Computed values

r2SCAN gives Y3Ag2Al7 [R-3m] a plasma energy (a) of 3.8 eV and a plasma energy (c) of 3.4 eV. PBEsol + spin-orbit coupling predicts that W3Mo [P2/m] has a plasma energy of 7.2 eV, a root mean square Fermi speed of 0.84 ×10⁶ m/s, a states of both spins at Fermi level of 0.44 per eV per atom, an electron phonon coupling lambda of 0.29, a transport electron phonon coupling of 0.28 and a phonon energy below which half of the transport coupling lies of 21 meV. r2SCAN predicts that ZnBaSi [P63/mmc] has a plasma energy (a) of 2.4 eV and a plasma energy (c) of 1.3 eV. r2SCAN gives CuTi3O [Cmcm] a plasma energy of 2.9 eV, a root mean square Fermi speed of 0.23 ×10⁶ m/s, a coupling weighted logarithmic mean phonon energy of 17 meV, a coupling weighted root mean square phonon energy of 24 meV, a lambda times mean square phonon energy of 330 meV² and a phonon energy below which half of lambda lies of 20 meV. PBEsol + spin-orbit coupling predicts that Co2PdTe4 [Fd-3m] has a plasma energy of 2.4 eV, a root mean square Fermi speed of 0.36 ×10⁶ m/s, a states of both spins at Fermi level of 0.35 per eV per atom, an electron phonon coupling lambda of 0.26, a transport electron phonon coupling of 0.26 and a phonon energy below which half of the transport coupling lies of 15 meV. PBEsol predicts that Ga3Rh2Ca3 [Pnma] has a plasma energy (a) of 2.4 eV, a plasma energy (b) of 1.8 eV and a plasma energy (c) of 1.5 eV. PBEsol + spin-orbit coupling gives IrZr2 [I4/mcm] a plasma energy (a) of 3.0 eV and a plasma energy (c) of 3.3 eV. r2SCAN gives L12 Pt3In [Pm-3m] a plasma energy of 5.0 eV, a root mean square Fermi speed of 0.44 ×10⁶ m/s, a states of both spins at Fermi level of 0.81 per eV per atom, an electron phonon coupling lambda of 0.43, a transport electron phonon coupling of 0.46 and a phonon energy below which half of the transport coupling lies of 10 meV. r2SCAN gives PdHf2 [I4/mmm] a plasma energy of 4.8 eV, a root mean square Fermi speed of 0.55 ×10⁶ m/s, a coupling weighted logarithmic mean phonon energy of 11 meV, a coupling weighted root mean square phonon energy of 13 meV, a lambda times mean square phonon energy of 57 meV² and a phonon energy below which half of lambda lies of 11 meV. r2SCAN gives GaZr2Ge3 [Amm2] a plasma energy of 3.9 eV, a root mean square Fermi speed of 0.64 ×10⁶ m/s, a coupling weighted logarithmic mean phonon energy of 18 meV, a coupling weighted root mean square phonon energy of 20 meV, a lambda times mean square phonon energy of 110 meV² and a phonon energy below which half of lambda lies of 20 meV. r2SCAN predicts that TaTiB2 [Amm2] has a plasma energy of 5.0 eV, a root mean square Fermi speed of 0.53 ×10⁶ m/s, a coupling weighted logarithmic mean phonon energy of 37 meV, a coupling weighted root mean square phonon energy of 50 meV, a lambda times mean square phonon energy of 740 meV² and a phonon energy below which half of lambda lies of 36 meV. r2SCAN predicts that Al9Co2Sr [P6/mmm] has a plasma energy of 3.3 eV, a root mean square Fermi speed of 0.75 ×10⁶ m/s, a coupling weighted logarithmic mean phonon energy of 23 meV, a coupling weighted root mean square phonon energy of 29 meV, a lambda times mean square phonon energy of 110 meV² and a phonon energy below which half of lambda lies of 29 meV.